{"formula": "Ca3Fe2O5Cl2", "sg": "I4/mmm", "case": "(103) face, outermost layer a half layer of Ca, subsurface Cl, from the bulk band edges", "xc": "r²SCAN+U+rVV10", "surface electron affinity [eV]": 2.8}
{"formula": "LiSrBi", "sg": "Pnma", "case": "(001) face, outermost layer Sr, subsurface Bi, from the bulk band edges", "xc": "r²SCAN+rVV10", "surface electron affinity [eV]": 1.4}
{"formula": "Cu2MgSiSeS3", "sg": "Cm", "case": "(001) face, outermost layer a half layer of Cu, subsurface SeS, from the bulk band edges", "xc": "DFT-r2SCAN", "surface electron affinity [eV]": 3.1}
{"formula": "rock-salt SrS", "sg": "Fm-3m", "case": "(210) surface, ending in half a plane of SrS over SrS, from the bulk band edges", "xc": "r²SCAN+rVV10", "surface electron affinity [eV]": 2.0}